We ran r2SCAN on the (110) Ta2Pt3S8 surface [Pbam, orthorhombic] (Pt-terminated, with S, S and Ta beneath) and found that its surface formation energy is 0.19 J m⁻².

We ran r2SCAN on the (110) ordered W0.75Mo0.25 surface [Fm-3m, cubic] (W3Mo-terminated, with W3Mo beneath) and found that its surface formation energy is 3.41 J m⁻².

We ran r2SCAN on the (001) Sc6RhN4 surface [I4/mmm, tetragonal] and found that its surface formation energy is 1.36 J m⁻².

When the (10-12) Zn2Ge3O8 surface [P63mc, hexagonal] is calculated with r2SCAN+U (remark: may be polar), the surface formation energy is 1.32 J m⁻².

When the (100) RhCo2 surface [P4/nmm, tetragonal] (d_slab = 10.3 Å) is calculated with PBEsol, the surface formation energy is 2.71 J m⁻².

We ran r2SCAN on the (101) surface of YbAg2 [I4/mmm] (ending in Ag over Yb) and found that its surface formation energy is 1.11 J m⁻².

When the (001) ordered Cd0.5Zn0.5Te surface [P-4m2, tetragonal] (terminated by half a plane of Cd, with Te beneath) is calculated with r2SCAN+rVV10, the surface formation energy is 0.54 J m⁻².

When the (110) HfNbN2 surface [P4/mmm, tetragonal] is calculated with r2SCAN+rVV10, the surface formation energy is 1.74 J m⁻².